Calculated properties

crystal; space group; case; theory; remark; result
Ba₂Mg₆ZnIn; No. 166; -; r2SCAN; -; "elastic shear modulus 20.3 GPa; Young modulus 49.7 GPa; lateral contraction ratio ν 0.23; mass density 3.33 g/cm³; K 30.3 GPa; AU 0.34"
ZnGeAsP; No. 9; (110) facet, outermost layer Zn, subsurface P and, on the other side, outermost layer As, subsurface Zn, As and Ge; r2SCAN; -; "average surface energy of the two slab faces 0.94 J/m²; directionally averaged mean tensile surface stress f 1.4 N/m"
Hf₃Ti₂Se₉Te; No. 156; -; rev-vdW-DF2; -; mean density of states in a window of roughly ±0.4 eV centred on EF 0.265 states/eV per atom
InHf₃F₁₅; No. 167; -; r2SCAN; -; "rms displacement of In along c at 298 K 0.074 Å; rms vibrational amplitude of indium in a direction perpendicular to c at 298 K 0.067 Å; rms displacement of Hf along c at 298 K 0.055 Å; rms vibrational amplitude of hafnium in a direction perpendicular to c at 298 K 0.062 Å; rms displacement of F along c at 298 K 0.105 Å; rms vibrational amplitude of fluorine in a direction perpendicular to c at 298 K 0.109 Å"
Gd3Pt; Pnma; -; r2SCAN; -; "mass density 9.57 g/cm³; E_hull (compound itself excluded from the hull) 19 meV/atom; cohesive energy 5.13 eV atom⁻¹; DOS at EF 0.92 per eV per atom"
V₃Cr₈Al; No. 156; -; r2SCAN; -; "λ at the reflectance dip 630 nm; reflectance R(λ_dip) 61 %"
Si₂(CN₂)N₂; No. 41; Al on the Si site; r2SCAN with HSE06 band edges; further charges may be stable; 300 K emission peak width (FWHM) for capture of a CBM electron by the 0 charge state 0.61 eV
In2AlN3; P-3m1; at 3 GPa; r2SCAN; -; "lowest zone-centre optic mode frequency (negative when imaginary) 119.1 1/cm; Tr(κL)/3 at room temperature 9.894 W/(m·K); 300 K lattice thermal conductivity (LTC) transverse to the c axis 9.434 W/(m·K); lattice contribution to the c-axis thermal conductivity at room temperature 10.81 W/(m·K); lattice thermal conductivity (κxx + κyy + κzz)/3 at room temperature with one isotope per element 9.903 W/(m·K)"
Sr₃ZnNiO₆; No. 167; -; r2SCAN+U; -; "rms displacement of Sr along c at 298 K 0.075 Å; rms vibrational amplitude of strontium in a direction perpendicular to c at 298 K 0.072 Å; rms displacement of Zn along c at 298 K 0.067 Å; rms vibrational amplitude of zinc in a direction perpendicular to c at 298 K 0.086 Å; rms displacement of Ni along c at 298 K 0.054 Å; rms vibrational amplitude of nickel in a direction perpendicular to c at 298 K 0.057 Å"
GaSiO₃; No. 162; (101̄1) facet, 10.1 Å thick layer; LDA; doubtful: it includes the strain energy of another functional's geometry; E_surf 1.39 J/m²
ordered Ba₀.₅Sr₂.₅Au₂; No. 12; -; r2SCAN; -; "second-order elastic constant C11 41.1 GPa; second-order elastic constant C12 25.5 GPa; second-order elastic constant C13 21.6 GPa; second-order elastic constant C22 45.5 GPa; second-order elastic constant C23 15.6 GPa; second-order elastic constant C33 42.8 GPa"
Ba₂Ag₃AuIn₄; No. 115; -; r2SCAN; -; mass density 7.75 g/cm³
dichromium triselenide; No. 167; -; r2SCAN+rVV10; -; total magnetic moment per atom 1.20 μB/atom
Ba₂ScInS₅; No. 36; -; r2SCAN and r2SCAN+rVV10; signs depend on the cell's orientation; "r13 (ionic) 0.80 pm/V; r51 (ionic) 0.68 pm/V; r42 (ionic) -1.30 pm/V; r23 (ionic) -0.33 pm/V; r33 (ionic) 0.11 pm/V"
Dy₂Mn₃Cu₉P₇; No. 174; -; r2SCAN; -; "shortest Cu–P bond length 2.34 Å; shortest Mn–P bond length 2.49 Å; shortest Dy–P bond length 2.88 Å"
Rb2HgCl2F2; I4/mmm; -; r2SCAN+rVV10; -; electron effective mass 0.57 m_e
Y₆RuGa₂; No. 157; neutral Y vacancy (12-fold site), 27-atom supercell, elemental reference states; HSE06; doubtful: it includes the strain energy of another functional's geometry; E_f 2.03 eV
Rb₂In₃; No. 139; -; r2SCAN; -; "energy above the convex hull 0.0 meV/atom; cohesive energy 2.01 eV atom⁻¹; mass density 4.49 g/cm³"
LaCu₄; No. 119; -; r2SCAN; -; "real part of the dielectric constant at a wavelength of 633 nm -9.5; dielectric loss factor ε″ at 633 nm wavelength 13"
Cs₄Cu₃F₁₀; No. 5; -; HSE06; -; maximum absolute site-projected moment within Cu spheres 0.81 μ_B
Rb₂Hg₂TeO₆; No. 12; -; r2SCAN; -; r2SCAN-calculated gap in the absence of spin-orbit effects 1.00 eV
Ca6Rh2Sn; Immm; -; r2SCAN; -; total magnetic moment per atom 0.14 μB/atom
HfS₂Cl₂; No. 12; -; r2SCAN+D4; -; "r2SCAN phonon thermal conductivity in the a direction at room temperature from Boltzmann transport theory 5.86 W/(m·K); lattice thermal cond. κ_latt ∥ b (T = 300 K, r2SCAN, Boltzmann eq.) 9.15 W/(m·K); lattice thermal conductivity along the c axis at room temperature (BTE, r2SCAN) 1.65 W/(m·K); relative weight of four-phonon processes in the scattering of heat-conducting phonons at room temperature (r2SCAN Boltzmann transport) 6.2 %; phonon mean free path at 50% cumulative lattice thermal conductivity at room temperature (BTE, r2SCAN) 56.5 nm; direction-averaged phonon thermal conductivity of the isotopically pure crystal at room temperature from the Boltzmann transport equation with r2SCAN 5.37 W/(m·K)"
Cu₂InAlSeS₃; No. 1; -; PET-OMAD-S+D3(BJ) (machine-learned potential); -; lowest zone-centre optic mode frequency (negative when imaginary) 59.23 1/cm